HSE06 run on Cs2AgAs (Cmcm), neutral vacancy on the arsenic sublattice, 32 atoms/cell finished: theoretical largest gap near EF = 1.218 eV, theoretical E_LUMO − E_HOMO = 0.000 eV
r2SCAN run on LaF3 (lanthanum trifluoride) (P63/mmc) finished: modulus of elasticity in shear = 35.0 GPa, elastic modulus = 95.8 GPa, Poisson's ratio ν = 0.37, calculated density = 5.92 g/cm^3, bulk modulus (K) = 122 GPa, universal elastic anisotropy (AU) = 1.5; vs observed: LaF3 (P-3c1): shear modulus = 46 GPa, Young's modulus = 120 GPa, Poisson's ratio = 0.32, density = 5.9 g/cm³ (293 K), bulk modulus = 100 GPa
PBEsol run on PtAgCu2 (Fm-3m) finished: softest optical mode frequency at q = 0 (negative if unstable) = 130.4 cm-1
r²SCAN shifted to the HSE06 gap run on Sc2S3 (P-1) finished: theoretical absorption onset energy minus bandgap = 0.66 eV, direct absorption onset at α = 10 μm⁻¹ = 3.11 eV, α_dir(589 nm) = 0.00 per μm, ideal solar conversion efficiency of a 0.5 micron thick PV cell without phonon-assisted absorption = 4.4 %
r2SCAN run on AuAsO4 (C2/c) finished: ΘD (elastic) = 214.6 K
r²SCAN+rVV10 run on Hf2BiH (P4/nmm) finished: E_f = -0.30 eV per atom
r²SCAN+rVV10 run on amorphous Sb14Ge12Ga8Te66 (remark: a learned potential made the glass; this method failed its lab check; its conductivities tend to be low) finished: thermal conductivity at 600 K from Allen-Feldman theory = 0.145 W/mK
r²SCAN+rVV10 run on PdSO3 (palladium(II) sulfite) (C2/m) finished: Vzz at the S nucleus = -20.8 ×10²¹ V/m², EFG asymmetry parameter η at the S site = 0.22, S quadrupolar coupling constant CQ (absolute value) = 34.9 MHz, highest ν_NQR(S) = 17.6 MHz
r2SCAN run on NbGa2 (I41/amd) finished: reflectance dip wavelength = 450 nm, reflectance at the dip minimum = 41 %
r²SCAN+rVV10 run on glassy Ge15Sb47Te38 (remark: a learned potential made the glass) finished: harmonic vibrational heat capacity per unit mass at 500 K = 0.212 J/(g K), harmonic vibrational heat capacity per unit mass at 600 K = 0.213 J/(g K)
r2SCAN run on HfTi2Cu2NiAl3 (Amm2) finished: D(E) averaged from about 0.2 eV below to about 0.2 eV above EF = 0.454 states/eV per atom
r²SCAN+rVV10 run on KYGeCl6 (P-31c) finished: modulus of elasticity in shear = 6.6 GPa, elastic modulus = 17.8 GPa, Poisson's ratio ν = 0.34, calculated density = 2.56 g/cm^3, bulk modulus (K) = 16.2 GPa, universal elastic anisotropy (AU) = 1.9
MACE-MPA-0 (machine-learned potential) run on Ca4Ga2Al (R-3m) finished: Hill-averaged shear modulus GH = 19.37 GPa, E_VRH = 47.22 GPa, elastic stiffness coefficient c11 = 57.08 GPa, elastic stiffness coefficient c12 = 22.10 GPa, elastic stiffness coefficient c13 = 10.25 GPa, elastic stiffness coefficient c33 = 53.88 GPa
PBEsol run on BeHg2SSe2 (Cmc21) finished: direction-averaged hole mass mh (harmonic mean) = 0.120 m₀, Hill-averaged shear modulus GH = 23.04 GPa, E_VRH = 61.59 GPa, isotropic Poisson ratio (VRH) = 0.337, polycrystalline longitudinal elastic wave velocity vl = 3.590 km s⁻¹
r²SCAN+rVV10 shifted to the HSE06 gap run on Fr2TlInCl6 (Fm-3m) finished: direct absorption onset at α = 10 μm⁻¹ = 4.00 eV, α_dir(589 nm) = 0.00 per μm, ideal solar conversion efficiency of a 0.5 micron thick PV cell without phonon-assisted absorption = 0.0 %
HSE06+D3 run on MoOBr2 (molybdenum(IV) oxybromide) (C2/c) finished: theoretical minimum direct energy gap = 1.68 eV, calculated density = 4.60 g/cm^3
r²SCAN+rVV10 run on BaCaPBr (R3m) finished: in-plane (ab) electron effective mass = 0.49 m₀, electron mass parallel to the c-axis = 0.51 m₀
r²SCAN+rVV10 with HSE06 band edges run on tetragonal GeO2(101) deposited on trigonal Mg4Ta2O9(0001) finished: barrier height for holes going from GeO2 to Mg4Ta2O9 = -2.21 eV, barrier height for electrons going from Mg4Ta2O9 to GeO2 = -4.35 eV
mBEEF run on ScAu2Zn (Fm-3m) finished: D(E) averaged from about 0.2 eV below to about 0.2 eV above EF = 0.446 states/eV per atom, average vF = 7.972 10⁵ m/s
r2SCAN run on Ba6RuAg (P-31c) finished: E_f = 0.02 eV per atom
r²SCAN+rVV10 with HSE06 band edges run on K3Na2SnP3 (Cmce), aluminum on the tin site, at the chemical potential limit most favorable to the defect (remark: further charges may be stable) finished: E_form at the VBM (q = +1) = 0.47 eV, E_form at the VBM (q = 0) = 0.59 eV, E_form at the VBM (q = -1) = 1.41 eV
r²SCAN+U shifted to the HSE06 gap run on Ni3VO4(AsO4) (C2/m) finished: real part of the refractive index at 589 nm with the electric field 35° off the a axis = 2.12, refractive index n along [010] at λ = 589 nm = 2.17, n (λ = 589 nm, E at 35° to c) = 2.18
HSE06 with spin–orbit coupling run on GaMoO4F (P4/nmm), free carriers (electrons) finished: peak thermoelectric power factor per relaxation time at 300 K = 12 ×10¹⁰ W/(m K² s), peak thermoelectric power factor per relaxation time at 600 K = 25 ×10¹⁰ W/(m K² s), peak thermoelectric power factor per relaxation time at 900 K = 36 ×10¹⁰ W/(m K² s)
r2SCAN run on Ba3Zn5In2O11 (F-43m) finished: modulus of elasticity in shear = 47.2 GPa, elastic modulus = 124 GPa, Poisson's ratio ν = 0.32, calculated density = 6.38 g/cm^3, bulk modulus (K) = 113 GPa, universal elastic anisotropy (AU) = 0.41